DFT results

K4ThSe4 [P-1] by PBEsol => unit cell volume 325.0 Å³, number of atoms in the cell 9, volume per atom 36.11 Å³
MgAg3Ga3 [R-3] by PET-OMat-S (machine-learned potential) => unit cell volume (hexagonal axes, 42 atoms) 838.2 Å³